Calculated properties

With HSE06 with spin–orbit coupling, we obtain for holes in SnGe4O9 (space group C2) a max. power factor/τ (T = 300 K) of 17 ×10¹⁰ W/(m K² s), a max. power factor/τ (T = 600 K) of 24 ×10¹⁰ W/(m K² s) and a max. power factor/τ (T = 900 K) of 25 ×10¹⁰ W/(m K² s).

Calculations on O vacancy in Na3SbO3 (space group I-43m) with DD-RSH-CAM (remark: further charges may be stable) yield a (2+/+) level relative to the valence band maximum of 1.33 eV, a (2+/+) level's depth below the conduction band minimum of 4.14 eV, a (+/0) level relative to the valence band maximum of 2.73 eV and a (+/0) level's depth below the conduction band minimum of 2.74 eV.

Calculations on Ba2GeSb2 (space group C2/m) with hybrid DFT (HSE06) yield a calculated smallest direct gap of 0.36 eV, a calculated band gap including spin-orbit coupling of 0.18 eV and a calculated lowest direct energy gap with spin–orbit effects of 0.26 eV.

Calculations on orthorhombic AlCuSr2 (space group Amm2, No. 38) with DFT (r2SCAN) yield an average net Bader charge per Sr atom of 1.24 e, an average net Bader charge per Cu atom of -1.88 e and an average net Bader charge per Al atom of -0.59 e.

Calculations on tetragonal GaPt4Sb3Sr2 (space group P-4m2, No. 115) with DFT (r2SCAN) yield a Fermi-level DOS projected onto Sr 4d orbitals (per eV per Sr atom) of 0.46, a Fermi-level DOS projected onto Pt 5d orbitals (per eV per Pt atom) of 0.36, a Fermi-level DOS projected onto Ga 4s orbitals (per eV per Ga atom) of 0.083, a Fermi-level DOS projected onto Ga 4p orbitals (per eV per Ga atom) of 0.51, a Fermi-level DOS projected onto Sb 5s orbitals (per eV per Sb atom) of 0.053 and a Fermi-level DOS projected onto Sb 5p orbitals (per eV per Sb atom) of 0.46.

Calculations on orthorhombic CoSc2Si2 (space group Pbam, No. 55) with DFT (r2SCAN) yield a Fermi-level DOS projected onto Sc 3d orbitals (per eV per Sc atom) of 0.68, a Fermi-level DOS projected onto Co 3d orbitals (per eV per Co atom) of 0.59 and a Fermi-level DOS projected onto Si 3p orbitals (per eV per Si atom) of 0.12.

Calculations on a (111)-oriented surface of cubic Fe4MnTi (space group F-43m, No. 216) with DFT (r2SCAN) yield a specific surface energy of 2.29 J/m².

With DFT (r2SCAN), we obtain for a chemically disordered alloy of Cu2ZnSn0.875Ge0.125S4 (space group Pmn2_1, No. 31) a ΔE_f of -0.56 eV per atom.